Computed values

ZnTe (R3m) | DFT-LDA | energy difference ΔE with respect to the wurtzite phase -5.41 meV atom⁻¹
CdTe (P6<sub>3</sub>/mmc) | MS2 (remark: doubtful: it includes the strain energy of another functional's geometry) | energy difference ΔE with respect to the wurtzite phase 151.8 meV atom⁻¹
c-BN | DFT-LDA | energy difference ΔE with respect to the wurtzite phase -17.92 meV atom⁻¹
SiC (P6<sub>3</sub>/mmc) | GFN1-xTB (tight binding) | energy difference ΔE with respect to the wurtzite phase 827.2 meV atom⁻¹
ZnSe (P6<sub>3</sub>/mmc) | WC (remark: doubtful: it includes the strain energy of another functional's geometry) | energy difference ΔE with respect to the wurtzite phase 267.4 meV atom⁻¹